Computed values

compound  symmetry  case  method  remark  result
Ba2LaSbO6  Fm-3m  on the lattice of Ba2DySbO6  GAM  doubtful  harmonic mean of the directional hole effective masses 1.739 m_e
GeB₂Se₄  I422, #97  -  DFT-r2SCAN  -  harmonic mean of the directional hole effective masses 0.389 m_e
Cs₂H₄AsP  Imm2, #44  -  DFT-r2SCAN  -  harmonic mean of the directional hole effective masses 0.665 m_e; Γ-point frequency of the computational cell's topmost phonon branch 2298 cm-1; enthalpy of mixing ΔH_mix from the Amm2 end members CsH₂As and CsH₂P 0.987 meV per atom
BaSrGe  F4̄3m, #216  -  DFT-r2SCAN  doubtful  harmonic mean of the directional hole effective masses 0.652 m_e
InAlS₂  C2, #5  -  optB88-vdW  -  harmonic mean of the directional hole effective masses 1.103 m_e
fluorite calcium difluoride  -  (110) in-plane biaxial strain of -1.5%  DFT-PBEsol  -  harmonic mean of the directional hole effective masses 1.845 m_e; E_strained − E_unstrained 2.839 meV per atom; average of the two in-plane principal stresses (tension taken as positive) -2.351 GPa
Mg2Be3SSe4  R3m  -  DFT-PBEsol  -  harmonic mean of the directional hole effective masses 0.616 m_e
CsSnClBr₂  Amm2, #38  -  DFT-PBEsol  doubtful: the gap is so narrow that the bands may be inverted  harmonic mean of the directional hole effective masses 0.028 m_e
Li₂Bi₂O₂SSe  P4mm, #99  -  TASK  doubtful  harmonic mean of the directional hole effective masses 0.818 m_e
Zr₂TaNbO₈F₂  P2, #3  -  DFT-r2SCAN  doubtful  harmonic mean of the directional hole effective masses 2.107 m_e
Sr₂ZnS₂F₂  P4̄m2, #115  -  DFT-PBEsol  doubtful  harmonic mean of the directional hole effective masses 0.911 m_e
Rb₄KI₅  I4/mmm, #139  -  vdW-DF-cx  -  harmonic mean of the directional hole effective masses 1.276 m_e
W3MoO12  Pmm2  +1% biaxial strain in the (010) plane  DFT-PBEsol  doubtful  harmonic mean of the directional hole effective masses 1.646 m_e
AgLaSe₂  R3̄m, #166  -  DFT-PBEsol  doubtful  harmonic mean of the directional hole effective masses 0.433 m_e
B₃GaN₄  P3m1, #156  -  DFT-r2SCAN  -  harmonic mean of the directional hole effective masses 0.895 m_e
Al₃BP₃Sb  Amm2, #38  -  DFT-PBEsol  -  harmonic mean of the directional hole effective masses 0.293 m_e; shear modulus (VRH average) 50.26 GPa; VRH Young's modulus 126.4 GPa; Poisson's ratio (Hill) 0.258; HV (empirical estimate) 7.589 GPa
Ba4N2ClI  C2/m  -  DFT-PBEsol  doubtful: it relaxed to a cell whose proportions differ from the given one's by over 8%  harmonic mean of the directional hole effective masses 1.444 m_e
LiNaTa₂Se₆  Amm2, #38  -  DFT-r2SCAN  -  harmonic mean of the directional hole effective masses 0.858 m_e
Ag₂Bi₂ZrO₄Se₂  I4/mmm, #139  -  LDA+U  -  harmonic mean of the directional hole effective masses 0.552 m_e
MgGa₂SnO₆  R3, #146  -  EV93  -  harmonic mean of the directional hole effective masses 1.768 m_e
MgZn₄S₄Te  R3m, #160  -  AM05  -  harmonic mean of the directional hole effective masses 0.303 m_e
HgAlNO  Pmma, #51  -  LAK  -  harmonic mean of the directional hole effective masses 1.244 m_e
Cr₂S₃Se  P3m1, #156  -  rev-vdW-DF2  doubtful: the gap is so narrow that the bands may be inverted  harmonic mean of the directional hole effective masses 2.273 m_e
Sr₂ZnPbTe₄  P2/m, #10  -  DFT-r2SCAN  -  harmonic mean of the directional hole effective masses 0.788 m_e
KFeO3  R-3  -  LAK  doubtful  harmonic mean of the directional hole effective masses 2.849 m_e
BiGaS₃  P2₁/m, #11  -  DFT-PBEsol  -  harmonic mean of the directional hole effective masses 1.399 m_e; shear modulus (VRH average) 8.83 GPa; VRH Young's modulus 23.45 GPa; Poisson's ratio (Hill) 0.328; polycrystalline longitudinal sound velocity 2.662 km/s
Be₂CdHgSe₄  I4̄, #82  -  GLLB-SC  -  harmonic mean of the directional hole effective masses 0.457 m_e
RbNa2BiBr6  R3  -  PBEsol+D3(BJ)  -  harmonic mean of the directional hole effective masses 2.681 m_e
C₅Cl₃MnO₅Sn  P2₁/c, #14  -  DFT-HSE06  doubtful  harmonic mean of the directional hole effective masses 6.831 m_e
Sr₂MgS₃  P3̄m1, #164  -  DFT-PBEsol  -  harmonic mean of the directional hole effective masses 0.488 m_e; shear modulus (VRH average) 33.66 GPa; VRH Young's modulus 84.98 GPa; elastic stiffness constant C11 97.31 GPa; elastic stiffness constant C12 40.13 GPa
Kr (krypton)  Fm3̄m, #225  under an applied pressure of 3 GPa  TASK  doubtful  harmonic mean of the directional hole effective masses 1.528 m_e
C₆H₈N₂O₂  P2₁/c, #14  -  r2SCAN+D3(BJ)  -  harmonic mean of the directional hole effective masses 2.811 m_e